With hybrid DFT (HSE06), we obtain for NiPt2O2(AsO4) [C2/c] a magnitude of the largest Ni magnetic moment within atomic spheres of 1.65 μB and a magnitude of the largest O magnetic moment within atomic spheres of 0.15 μB. Calculations on CrCuO2 [R-3m] with r2SCAN+U shifted to the HSE06 gap yield a n(0) of 2.40, a clamped-ion dielectric permittivity ε(∞) of 5.75, a refractive index at 589 nm of 2.53, a Δn (long-wavelength limit) of 0.201, a double refraction for 589 nm light of 0.259 and an Abbe no. of 14. Calculations on BaSr2CaTe4 [P2/m] (-0.5% biaxial strain in the (100) plane) with r2SCAN+SOC yield a ΔE vs. the undeformed cell of 0.350 meV atom⁻¹ and an average in-plane stress (tensile positive) of -0.296 GPa. With hybrid DFT (HSE06), we obtain for the (100) face of Ag8AuPt2 [C2/m] (21.0 Å slab) a WF of 4.83 eV. Calculations on As2Te2Se [P2_1/c] (temperature: 300) with derived from AMSET without the carriers' screening of phonons (r2SCAN's bands fitted to HSE06's, with spin-orbit coupling), and from the phonons' Boltzmann equation (r2SCAN+rVV10) yield a figure of merit zT at 600 K and optimal electron doping, with κ_l scaled from its 300 K value of 1.31. With DFT (PBEsol), we obtain for GaInS2Se [Cm] ((001) biaxial strain, ε = +2.25%) a frequency of the lowest Γ-point optical mode (negative values denote imaginary frequencies) of 27.38 cm⁻¹. With DFT (r2SCAN), we obtain for Al3Ru2 [I4/mmm] ([100] axis strained uniaxially by -2%) a c lattice constant of 14.35 Å, a density of 7.015 g/cm^3, a nearest-neighbor distance averaged over all atoms of 2.530 Å, a shortest Al–neighbor distance in the first coordination shell of 2.503 Å, a longest Al–X distance (X = first-shell neighbor) of 3.096 Å and a mean transverse normal strain of 0.574 %. With r2SCAN+rVV10 shifted to the HSE06 gap, we obtain for Cs2CaSn2S4 [C2/m] a n(0) of 2.38, a clamped-ion dielectric permittivity ε(∞) of 5.65, a refractive index at 589 nm of 2.66, a Δn (long-wavelength limit) of 0.137, a double refraction for 589 nm light of 0.206 and a direct optical absorption onset E_onset at 1 μm⁻¹ of 1.96 eV. With r2SCAN+rVV10, we obtain for Bi3Te2Se2 [C2/m] a mean atoms-in-molecules (AIM) basin volume for Bi of 26.9 Å³, a mean atoms-in-molecules (AIM) basin volume for Te of 42.5 Å³ and a mean atoms-in-molecules (AIM) basin volume for Se of 35.6 Å³. Calculations on AgTe3 [Im-3m] with r2SCAN+rVV10 yield a density of 7.27 g/cm^3, an energy above the convex hull of competing phases of 11 meV atom⁻¹, a crystal binding energy relative to isolated atoms of 2.69 eV per atom and a density of states at the Fermi energy of 0.61 per eV per atom. Calculations on Pt4BaSb6 [C2/c] with r2SCAN+rVV10 yield a calculated E_gap of 0.14 eV. Calculations on Al2SrTe4 [I422] with r2SCAN+rVV10 yield a pressure coefficient of the band gap dE_g/dP of -53.5 meV/GPa, a calculated dE_g/d ln V of 1.52 eV, a calculated slope of the minimum direct gap vs. ln(V/V_0) of 0.12 eV and a B of 28.5 GPa. Calculations on Mg2Cu2In [P4/mbm] with DFT (r2SCAN) yield a resistivity–mean free path product along the worst axis of 15.4 ×10⁻¹⁶ Ω m². Calculations on InAl5N4P2 [P3m1] with DFT (PBEsol) yield a mean atomic volume of 13.8 Å3/atom. Calculations on amorphous SiC0.641N0.923 (density 3.017 g/cm³) with DFT (r2SCAN) (remark: a learned potential made the glass) yield a static k value of 10.852. Calculations on Li replacing Be in BeZn3S4 [I-42m] (at the defect's most favorable μ limit) with r2SCAN with HSE06 band edges yield a defect formation energy E^f for a mid-gap Fermi level of -0.24 eV.